HSE run on Cd2 Cu1 O8 P2 (space group P-1) finished: computed minimum direct band gap = 4.13 eV
r²SCAN run on Be2 Ca1 N2 (space group I4/mcm) finished: magnetic moment = 0.00 Bohr magnetons per atom
r²SCAN+rVV10 with HSE06 band edges run on α-SnSe (space group Pnma), Se vacancy (remark: further charges may be stable) finished: (2+/0) charge transition level above the VBM = 0.57 eV, (2+/0) charge transition level below the CBM = 0.47 eV
r²SCAN run on Fe1 Ga1 Hf1 Ir1 (space group F-43m), T = 600 K finished: cubic anharmonicity of the forces at classical thermal amplitudes as a percentage of the harmonic term = 17, percentage contribution of four-phonon processes to the scattering of heat-carrying phonons = 10, wave-like tunneling share of κ_L in percent = 3
HSE06+D3 run on Ag2HgSnTe4 (space group I-42m) finished: computed band-gap energy = 0.38 eV
r²SCAN run on Au1 Cu1 Sn2 Sr1 (space group I-4m2) finished: CIE 1976 lightness = 74, a* value = -3, yellowness (b*) = -7, CIELAB chroma C* = 7
r²SCAN + SOC run on Cr1 K1 O7 V2 (space group P2/c) finished: spin-only saturation magnetization μ₀M_s = 0.26 T
revTPSS run on Ag1 Rh2 (space group P-3m1) finished: electronic DOS in a window of about ±0.4 eV centered on the Fermi energy = 1.224 states/eV per atom